Calculated properties

According to DFT-PBE, FeLaGe (space group P-62m, hexagonal) (remark: another spin order may be lower) has a total magnetic moment per formula unit of 2.51 μB.
At the r2SCAN+rVV10 level, AgCsCl2 (space group C2/c, monoclinic) shows a total magnetic moment per formula unit of 0.00 μB.
According to DFT-r2SCAN, Ta7B4C4 (space group Immm) has a total magnetic moment per formula unit of 0.00 μB.
According to DFT (LDA), RuMnCo2Sc2Ge4 (space group C222, orthorhombic) (remark: not the ground state) has a total magnetic moment per formula unit of 0.83 μB.
According to HSE06+D3, ThBe2C2 (space group P-3m1) has a total magnetic moment per formula unit of 0.00 μB.
According to r2SCAN+rVV10, Sn2Ag2SrCl8 (space group Pnn2, orthorhombic) has a total magnetic moment per formula unit of 0.00 μB.
According to DFT-r2SCAN, AlRu3 (space group Fm-3m, cubic) (remark: another spin order may be lower) has a total magnetic moment per formula unit of 2.58 μB.
According to DFT-r2SCAN, AlCu2Ni3 (space group P-3m1, trigonal) has a total magnetic moment per formula unit of 0.56 μB.